Calculated properties

- BiCuTe₂ (R3m, No. 160): DFT-HSE06 total spin moment 0.00 μB per formula unit
- InTi₃N₃ (P4/mmm, No. 123): DFT-r2SCAN total spin moment 0.00 μB per formula unit
- KNb3Sn2Bi2 (Fmmm): DFT-r2SCAN total spin moment 0.00 μB per formula unit
- Sc29Ta8Ag43 (I-42m): DFT-r2SCAN total spin moment 0.00 μB per formula unit
- Fe₅Si (P-3m1, No. 164): DFT-r2SCAN total spin moment 12.5 μB per formula unit
- Sc2MnNi3 (Cmmm): DFT-PBEsol (remark: another spin order may be lower) total spin moment 3.96 μB per formula unit
- Cs2NaRhCl6 (Fm-3m): r2SCAN+rVV10 total spin moment 0.00 μB per formula unit
- KNa₃(N₃)₄ (P422, No. 89): DFT-r2SCAN total spin moment 0.00 μB per formula unit
- Mn₂AuN (R-3m, No. 166): DFT-PBEsol (remark: another spin order may be lower) total spin moment 4.51 μB per formula unit
- NdHg (Pm-3m): LDA+U (remark: doubtful: the run may have ended in a false, metastable or unconverged electronic or spin state) total spin moment 4.12 μB per formula unit
- rhombohedral HoOF: PBEsol+SOC (remark: other calculations of this phase find no net moment) total spin moment 3.88 μB per formula unit
- Ti₂TaVO₈ (Pmm2, No. 25): DFT-PBEsol (remark: another spin order may be lower) total spin moment 1.58 μB per formula unit